{"formula": "LiThSnP3", "sg": "P-3m1", "xc": "r2SCAN+rVV10, harmonic", "ratio of upper to lower edge energy of the lowest-energy phonon gap with the r2SCAN meta-GGA (taken as 1 if gapless)": 1.13, "zero-point energy (ZPE) calculated with r2SCAN [meV atom⁻¹]": 39.9, "vib. entropy (298 K, r2SCAN) [J/(mol K)]": 177.0}
{"formula": "β-silicon nitride (Si3N4)", "sg": "P6₃/m", "xc": "r2SCAN, harmonic", "ratio of upper to lower edge energy of the lowest-energy phonon gap with the r2SCAN meta-GGA (taken as 1 if gapless)": 1.16, "zero-point energy (ZPE) calculated with r2SCAN [meV atom⁻¹]": 116.3, "vib. entropy (298 K, r2SCAN) [J/(mol K)]": 60.2, "measured": "Si3N4 (phase not stated): standard entropy 64.2 J/(mol K) (298.15 K)"}
{"formula": "chalcopyrite BeSnAs₂", "xc": "r2SCAN+rVV10, harmonic", "ratio of upper to lower edge energy of the lowest-energy phonon gap with the r2SCAN meta-GGA (taken as 1 if gapless)": 1.87, "zero-point energy (ZPE) calculated with r2SCAN [meV atom⁻¹]": 44.7, "vib. entropy (298 K, r2SCAN) [J/(mol K)]": 114.8}
{"formula": "scheelite-type barium molybdate (BaMoO4)", "sg": "I4₁/a", "xc": "r2SCAN, harmonic", "ratio of upper to lower edge energy of the lowest-energy phonon gap with the r2SCAN meta-GGA (taken as 1 if gapless)": 1.38, "zero-point energy (ZPE) calculated with r2SCAN [meV atom⁻¹]": 63.6, "vib. entropy (298 K, r2SCAN) [J/(mol K)]": 151.8, "measured": "standard entropy 146.9 J/(mol K) (tetragonal, 298 K)"}
{"formula": "V₂SiC", "sg": "P6₃/mmc", "xc": "r2SCAN, harmonic", "ratio of upper to lower edge energy of the lowest-energy phonon gap with the r2SCAN meta-GGA (taken as 1 if gapless)": 1.02, "zero-point energy (ZPE) calculated with r2SCAN [meV atom⁻¹]": 69.8, "vib. entropy (298 K, r2SCAN) [J/(mol K)]": 66.0}
{"formula": "strontium thiogallate (SrGa2S4)", "sg": "Cccm", "xc": "r2SCAN+rVV10, harmonic", "ratio of upper to lower edge energy of the lowest-energy phonon gap with the r2SCAN meta-GGA (taken as 1 if gapless)": 1.2, "zero-point energy (ZPE) calculated with r2SCAN [meV atom⁻¹]": 39.3, "vib. entropy (298 K, r2SCAN) [J/(mol K)]": 209.3}
{"formula": "Nb₃B₂", "sg": "P4/mbm", "case": "element: Nb", "xc": "r2SCAN, harmonic", "ratio of upper to lower edge energy of the lowest-energy phonon gap with the r2SCAN meta-GGA (taken as 1 if gapless)": 1.6, "zero-point energy (ZPE) calculated with r2SCAN [meV atom⁻¹]": 64.2, "vib. entropy (298 K, r2SCAN) [J/(mol K)]": 90.5, "average vibrational frequency of Nb (r2SCAN) [cm⁻¹]": 225, "Nb-sublattice mean force constant at the r2SCAN level [N/m]": 295, "r2SCAN rms vibrational amplitude of Nb per Cartesian direction at 0 K [Å]": 0.0294}
{"formula": "CdAlSbTe", "sg": "R3m", "xc": "r2SCAN+rVV10, harmonic", "ratio of upper to lower edge energy of the lowest-energy phonon gap with the r2SCAN meta-GGA (taken as 1 if gapless)": 1.08, "zero-point energy (ZPE) calculated with r2SCAN [meV atom⁻¹]": 27.7, "vib. entropy (298 K, r2SCAN) [J/(mol K)]": 159.2}
{"formula": "zinc hydride (ZnH2)", "sg": "I4̄2d", "xc": "r2SCAN, harmonic", "ratio of upper to lower edge energy of the lowest-energy phonon gap with the r2SCAN meta-GGA (taken as 1 if gapless)": 2.09, "zero-point energy (ZPE) calculated with r2SCAN [meV atom⁻¹]": 140.7, "vib. entropy (298 K, r2SCAN) [J/(mol K)]": 51.6}
{"formula": "BiAsO4", "sg": "I41/a", "xc": "r2SCAN, harmonic", "ratio of upper to lower edge energy of the lowest-energy phonon gap with the r2SCAN meta-GGA (taken as 1 if gapless)": 1.43, "zero-point energy (ZPE) calculated with r2SCAN [meV atom⁻¹]": 66.7, "vib. entropy (298 K, r2SCAN) [J/(mol K)]": 133.2, "measured": "BiAsO4 (phase not stated): standard entropy 168.07 J/(mol K) (298.15 K)"}
{"formula": "Na₂InAlS₄", "sg": "I4̄", "xc": "r2SCAN, harmonic", "ratio of upper to lower edge energy of the lowest-energy phonon gap with the r2SCAN meta-GGA (taken as 1 if gapless)": 1.11, "zero-point energy (ZPE) calculated with r2SCAN [meV atom⁻¹]": 39.2, "vib. entropy (298 K, r2SCAN) [J/(mol K)]": 252.0}
{"formula": "Li₅Sr₂Mg₂O₂F₉", "sg": "P4mm", "xc": "r2SCAN, harmonic", "ratio of upper to lower edge energy of the lowest-energy phonon gap with the r2SCAN meta-GGA (taken as 1 if gapless)": 1, "zero-point energy (ZPE) calculated with r2SCAN [meV atom⁻¹]": 56.9, "vib. entropy (298 K, r2SCAN) [J/(mol K)]": 404, "harmonic vibrational heat capacity per unit volume at 298 K calculated with r2SCAN [MJ/(m³·K)]": 3.15}
{"formula": "SrPbGeO₄", "sg": "P2₁2₁2₁", "xc": "r2SCAN, harmonic", "ratio of upper to lower edge energy of the lowest-energy phonon gap with the r2SCAN meta-GGA (taken as 1 if gapless)": 1.09, "zero-point energy (ZPE) calculated with r2SCAN [meV atom⁻¹]": 56.7, "vib. entropy (298 K, r2SCAN) [J/(mol K)]": 182.0}
{"formula": "tau-manganese aluminum (MnAl)", "xc": "r2SCAN, harmonic", "ratio of upper to lower edge energy of the lowest-energy phonon gap with the r2SCAN meta-GGA (taken as 1 if gapless)": 1, "zero-point energy (ZPE) calculated with r2SCAN [meV atom⁻¹]": 44.8, "vib. entropy (298 K, r2SCAN) [J/(mol K)]": 47.8}
{"formula": "LaBi₂O₄Cl", "sg": "P4/mmm", "xc": "r2SCAN, harmonic", "ratio of upper to lower edge energy of the lowest-energy phonon gap with the r2SCAN meta-GGA (taken as 1 if gapless)": 1, "zero-point energy (ZPE) calculated with r2SCAN [meV atom⁻¹]": 45.0, "vib. entropy (298 K, r2SCAN) [J/(mol K)]": 229.6}
{"formula": "Ca₂Ge₇O₁₆", "sg": "P4̄b2", "xc": "r2SCAN, harmonic", "ratio of upper to lower edge energy of the lowest-energy phonon gap with the r2SCAN meta-GGA (taken as 1 if gapless)": 1.12, "zero-point energy (ZPE) calculated with r2SCAN [meV atom⁻¹]": 77.8, "vib. entropy (298 K, r2SCAN) [J/(mol K)]": 420}